Computed values

Measurements on Cs2HgSn3S8 (P212121) find a band gap of 2.72 eV (orthorhombic). When orthorhombic Cs2HgSn3S8 (P212121) is calculated with vdW-DF2, the calculated minimum vertical gap between the valence and conduction bands is 1.23 eV. We ran HSE06 + SOC on n-type carriers in trigonal CaMg2Sb2 (P-3m1) and found that its S (900 K, doping 1e+18 cm⁻³) is -639 μV/K, its S (900 K, doping 1e+19 cm⁻³) is -444 μV/K, its S (900 K, doping 1e+20 cm⁻³) is -252 μV/K and its S (900 K, doping 1e+21 cm⁻³) is -90 μV/K.